Calculated properties

Q: What does r2SCAN+D3(BJ) give for Ag2HgSiSSe3 [Cm, monoclinic]?
A: The hole effective mass (harmonic mean over directions) is 0.726 m_e.

Task: estimate the BEEF-vdW result for ScPd6Bi [P4/mmm, tetragonal].
Answer: enthalpy of formation -0.5 eV atom⁻¹

Q: What does SCAN give for the GeSi5 (0001) surface [R32, rhombohedral] (12.7 Å thick hydrogen-passivated film)?
A: The surface ionisation energy is 4.7 eV.

Q: What does r2SCAN give for CrMn3Ge [Cm, monoclinic]?
A: The plasma frequency is 2.24 eV, the root-mean-square Fermi velocity is 2.02 ×10⁵ m/s, the bulk resistivity × electron mean free path is 21.9 ×10⁻¹⁶ Ω m², the minimum unscreened plasma frequency is 1.87 eV, the ħω_p (max) is 2.50 eV and the product of bulk resistivity and mean free path (ρ0λ) along the optimal axis is 15.9 ×10⁻¹⁶ Ω m².